At the PBEsol+DMFT level, the (101) surface of CoAuSn4 (P4/mmm) (3.7 Å film) shows a γ of 18.654 mJ/(mol K²).
According to DFT (r2SCAN), orthorhombic ZrTa₃Ru₄ (Pmmm) has an E_hull of 76 meV atom⁻¹, a cohesion energy of 7.27 eV atom⁻¹, a DOS(EF) of 0.76 per eV per atom, a γ_bare of 14.24 mJ/(mol K²), a crystal density of 13.35 g/cm^3 and a DFT+SOC formation energy of -0.434 eV atom⁻¹.
According to DFT (r2SCAN), rhombohedral LiTl₂Os₃O₁₂ (R-3m) has an E_hull of 58 meV atom⁻¹, a cohesion energy of 4.67 eV atom⁻¹, a DOS(EF) of 0.13 per eV per atom, a γ_bare of 5.6 mJ/(mol K²), a crystal density of 7.49 g/cm^3 and a DFT+SOC formation energy of -1.083 eV atom⁻¹.
At the DFT (r2SCAN) level, tetragonal SrNi₄SbAs₂ (P4/mmm) shows an E_hull of 100 meV atom⁻¹, a cohesion energy of 4.04 eV atom⁻¹, a DOS(EF) of 0.70 per eV per atom, a γ_bare of 13.12 mJ/(mol K²), a crystal density of 6.98 g/cm^3 and a DFT+SOC formation energy of -0.452 eV atom⁻¹.
At the DFT (r2SCAN) level, monoclinic La₂Pt₆AlGe (C2/m) shows an E_hull of 93 meV atom⁻¹, a cohesion energy of 5.95 eV atom⁻¹, a DOS(EF) of 0.32 per eV per atom, a γ_bare of 7.4 mJ/(mol K²), a crystal density of 12.57 g/cm^3 and a DFT+SOC formation energy of -0.965 eV atom⁻¹.
According to PET-OMAD-S (machine-learned potential), orthorhombic Al₃NPAs (Imm2) has a lowest optical phonon frequency at Γ (imaginary shown as negative) of 99.88 cm⁻¹, a directionally averaged linear coefficient of thermal expansion (CTE) at 300 K of 6.966 ppm/K, a thermodynamic Grüneisen parameter γth at 300 K of 1.053, an isobaric heat capacity at 300 K of 122.52 J/(mol K) and a S_298.15 of 127.50 J/(mol K).
According to PBEsol+DMFT, cubic perovskite BaCrO₃ (remark: not the ground state) has a γ of 29.665 mJ/(mol K²).
According to DFT (r2SCAN), rhombohedral Pt₂AlSn₄ (R-3m) has an E_hull of 87 meV atom⁻¹, a cohesion energy of 4.42 eV atom⁻¹, a DOS(EF) of 0.23 per eV per atom, a γ_bare of 3.85 mJ/(mol K²), a crystal density of 9.66 g/cm^3 and a DFT+SOC formation energy of -0.404 eV atom⁻¹.
According to DFT (r2SCAN), orthorhombic HfVMo (Imma) has an E_hull of 0.0 meV atom⁻¹, a cohesion energy of 5.70 eV atom⁻¹, a DOS(EF) of 1.11 per eV per atom, a γ_bare of 7.86 mJ/(mol K²), a crystal density of 10.62 g/cm^3 and a DFT+SOC formation energy of -0.146 eV atom⁻¹.
According to r²SCAN, quasi-harmonic to first order, at constant pressure, with the electrons' part, if any, orthorhombic CaPd₂Si (Pnma) has a heat capacity at constant pressure at 300 K (r2SCAN) of 96.4 J/(mol K).
At the PBEsol+DMFT level, tetragonal Sc₃RuAg₂ (P4/mmm) shows a γ of 10.770 mJ/(mol K²).
Measurements on Ni3ZnGa3 (Ga4Ni3 type, Ia-3d) find a density of 8.01 g/cm³ (X-ray diffraction). According to DFT (r2SCAN), rhombohedral Ni₃ZnGa₃ (R-3m) has an E_hull of 84 meV atom⁻¹, a cohesion energy of 3.73 eV atom⁻¹, a DOS(EF) of 0.49 per eV per atom, a γ_bare of 8.05 mJ/(mol K²) and a crystal density of 8.15 g/cm^3.
At the r²SCAN, harmonic level, TaNbNi6 (Pmm2) shows a first phonon band gap edge ratio from r2SCAN (upper/lower, 1 when there is no gap) of 1, a ZPVE (r²SCAN) of 35.5 meV atom⁻¹, an entropy of lattice vibrations at 298 K at the r2SCAN level of 233.6 J/(mol K) and a CV per unit volume at 298 K (r²SCAN, harmonic) of 3.2 MJ/(m³·K).
According to PBEsol+DMFT, rhombohedral MnFe₃Si₄ (R3) (biaxially strained by -1.6% in the (0001) plane) has a γ of 24.808 mJ/(mol K²).
At the DFT (r2SCAN) level, tetragonal Zr₄NbZn₃ (P4/mmm) shows an E_hull of 34 meV atom⁻¹, a cohesion energy of 4.41 eV atom⁻¹, a DOS(EF) of 0.76 per eV per atom, a γ_bare of 14.40 mJ/(mol K²) and a crystal density of 7.16 g/cm^3.
At the DFT (r2SCAN) level, KZnB3O6 (P-1) shows a heat capacity Cv at 50 K of 33 J/(mol K), a heat capacity Cv at 100 K of 75 J/(mol K), a heat capacity Cv at 200 K of 125 J/(mol K), a heat capacity Cv at 298 K of 163 J/(mol K), a heat capacity Cv at 600 K of 226 J/(mol K) and a heat capacity Cv at 1000 K of 253 J/(mol K).
At the PBEsol+DMFT level, orthorhombic ScCu₃O₆ (Cmmm) shows a γ of 26.82 mJ/(mol K²).
According to DFT (r2SCAN), tetragonal CrPd₁₂Au₃ (P4/mmm) has an E_hull of 1 meV atom⁻¹, a cohesion energy of 4.02 eV atom⁻¹, a DOS(EF) of 1.32 per eV per atom, a γ_bare of 49.9 mJ/(mol K²), a crystal density of 13 g/cm^3 and a DFT+SOC formation energy of -0.089 eV atom⁻¹.
According to DFT (r2SCAN), monoclinic La₄Rh₂Sn (Cc) has an E_hull of 64 meV atom⁻¹, a cohesion energy of 5.01 eV atom⁻¹, a DOS(EF) of 0.67 per eV per atom, a γ_bare of 11.06 mJ/(mol K²), a crystal density of 7.34 g/cm^3 and a DFT+SOC formation energy of -0.747 eV atom⁻¹.
According to DFT (r2SCAN), rhombohedral SrAu₄Ga₂Sn (R-3m) has an E_hull of 92 meV atom⁻¹, a cohesion energy of 3.43 eV atom⁻¹, a DOS(EF) of 0.28 per eV per atom, a γ_bare of 5.28 mJ/(mol K²), a crystal density of 10.85 g/cm^3 and a DFT+SOC formation energy of -0.378 eV atom⁻¹.
At the DFT (r2SCAN) level, tetragonal ZnGeN₂ (I-42d) shows a vibrational contribution to the entropy at 50 K of 2.8 J/(mol K), a vibrational contribution to the entropy at 100 K of 14.8 J/(mol K), a vibrational contribution to the entropy at 200 K of 42.4 J/(mol K), a vibrational contribution to the entropy at 298 K of 67.2 J/(mol K), a vibrational contribution to the entropy at 600 K of 124.4 J/(mol K) and a vibrational contribution to the entropy at 1000 K of 172.0 J/(mol K).
At the DFT (r2SCAN) level, Ba4HfNb9O18 (P4/mmm) shows an E_hull of 1 meV atom⁻¹, a cohesion energy of 6.76 eV atom⁻¹, a DOS(EF) of 0.14 per eV per atom, a γ_bare of 10.9 mJ/(mol K²), a crystal density of 7.13 g/cm^3 and a DFT+SOC formation energy of -2.896 eV atom⁻¹.
At the DFT (r2SCAN) level, TiVB (Cmcm) shows an E_hull of 63 meV atom⁻¹, a cohesion energy of 5.76 eV atom⁻¹, a DOS(EF) of 0.75 per eV per atom, a γ_bare of 5.31 mJ/(mol K²) and a crystal density of 5.11 g/cm^3.
According to DFT (r2SCAN), La5Zn2 (Ibam) has an E_hull of 54 meV atom⁻¹, a cohesion energy of 3.38 eV atom⁻¹, a DOS(EF) of 1.04 per eV per atom, a γ_bare of 17.08 mJ/(mol K²) and a crystal density of 6.46 g/cm^3.
At the r²SCAN+U+rVV10 level, trigonal K₃Ag₂MnCl₉ (P-3m1) shows an E_hull of 20 meV atom⁻¹, a DOS(EF) of 0.30 per eV per atom, a γ_bare of 10.6 mJ/(mol K²) and a crystal density of 3.11 g/cm^3.
At the DFT (r2SCAN) level, tetragonal MgAg₂Ga₂ (I4/mmm) shows an E_hull of 105 meV atom⁻¹, a cohesion energy of 2.62 eV atom⁻¹, a DOS(EF) of 0.34 per eV per atom, a γ_bare of 4.00 mJ/(mol K²) and a crystal density of 6.75 g/cm^3.
At the DFT (r2SCAN) level, Heusler LiNi₂Sn shows an E_hull of 20 meV atom⁻¹, a cohesion energy of 3.76 eV atom⁻¹, a DOS(EF) of 0.57 per eV per atom, a γ_bare of 5.40 mJ/(mol K²), a crystal density of 7.69 g/cm^3 and a DFT+SOC formation energy of -0.221 eV atom⁻¹.
According to DFT (r2SCAN), Hf4NbGa3 (I4/mcm) has an E_hull of 25 meV atom⁻¹, a cohesion energy of 5.55 eV atom⁻¹, a DOS(EF) of 0.70 per eV per atom, a γ_bare of 13.20 mJ/(mol K²), a crystal density of 11.29 g/cm^3 and a DFT+SOC formation energy of -0.502 eV atom⁻¹.
According to DFT (r2SCAN), K2ScTiAs2O (Immm) has an E_hull of 45 meV atom⁻¹, a cohesion energy of 4.26 eV atom⁻¹, a DOS(EF) of 0.24 per eV per atom, a γ_bare of 4.06 mJ/(mol K²) and a crystal density of 3.62 g/cm^3.
At the DFT (r2SCAN) level, orthorhombic Bi₂OS₂ (Cmc2₁) shows a heat capacity Cv at 50 K of 42.5 J/(mol K), a heat capacity Cv at 100 K of 76.5 J/(mol K), a heat capacity Cv at 200 K of 105.5 J/(mol K), a heat capacity Cv at 298 K of 115.0 J/(mol K), a heat capacity Cv at 600 K of 122.0 J/(mol K) and a heat capacity Cv at 1000 K of 124.0 J/(mol K).
At the DFT (r2SCAN) level, Au2AgGa (P21/c) shows an E_hull of 55 meV atom⁻¹, a cohesion energy of 3.23 eV atom⁻¹, a DOS(EF) of 0.28 per eV per atom, a γ_bare of 2.64 mJ/(mol K²), a crystal density of 13.71 g/cm^3 and a DFT+SOC formation energy of -0.096 eV atom⁻¹.
At the PBEsol+DMFT level, Ni8Te (I4/mmm) shows a γ of 66.114 mJ/(mol K²).